Formula, Symmetry, Functional, Result
orthorhombic WRu2Pt, No. 38, PBEsol, cell volume 229.2 Å³; number of atoms in the cell 16; volume per atom 14.33 Å³
rock-salt TlBr, No. 225, PBEsol, cell volume (8 atoms) 281.5 Å³
orthorhombic Pd5Tl2Ge, No. 55, r2SCAN, cell volume (Z = 2) 271.2 Å³
NaLiNb2O6, R3m, MACE-MPA-0 (machine-learned potential), "cell volume (hexagonal axes, 30 atoms) 393.2 Å³"
ScAlN2, P4/mmm, LAK, cell volume 40.88 Å³; number of formula units Z 1
orthorhombic Sn8Ge7IrF48, No. 69, r2SCAN0, cell volume 4636 Å³; number of formula units Z 4
tetragonal Hg3SnSe2Te2, No. 99, r2SCAN, cell volume (Z = 1) 217.0 Å³
trigonal ordered GaTe0.5Se0.25S0.25, No. 156, optB86b-vdW, cell volume (8 atoms) 213.7 Å³; volume per atom 26.71 Å³
orthorhombic Sr3SnGe2F18, No. 71, PBEsol, cell volume 930.1 Å³; number of formula units Z 2
rock-salt TiN, Fm-3m, vdW-DF-cx, cell volume (8 atoms) 75.50 Å³
PbMgSeTe, R3m, PBEsol, "cell volume (hexagonal axes, 12 atoms) 322.4 Å³; volume per atom 26.86 Å³"
Mg3La, P63/mmc, SCAN+rVV10, cell volume (Z = 2) 217.1 Å³
PrRhI, P4/nmm, r2SCAN+D4, cell volume (Z = 2) 175.4 Å³
trigonal Al3SbO6, No. 147, r2SCAN+rVV10, cell volume 669.0 Å³; number of formula units Z 6; volume per atom 11.15 Å³
orthorhombic B8P6SbAs, No. 38, HSE06, cell volume (Z = 2) 398.5 Å³
RhSbAs, P21/c, r2SCAN+rVV10, cell volume (Z = 4) 234.7 Å³